compound	symmetry	case	method	Sommerfeld coefficient γ [mJ/(mol K²)]
Hf2VIn	P4/mmm	-0.5% biaxial strain in the (001) plane	PBEsol+DMFT	16.616
TaMoN2	Pmma	-	PBEsol+DMFT	4.052
Ti2AgAl3	Cmmm	-	PBEsol+DMFT	8.394
HfCo2B2	I4/mmm	-	PBEsol+DMFT	4.620
BaRuO3	P63mc	+3% biaxial strain in the (10-10) plane	PBEsol+DMFT	17.175
CoPdAs6	C2/m	-	PBEsol+DMFT	11.664
Ta3NbC2N2	Pmm2	-	PBEsol+DMFT	9.792
MgLaNi2P2	P-3m1	(11-20) biaxial strain, ε∥ = -1.5%, ε⊥ = 0	PBEsol+DMFT	7.620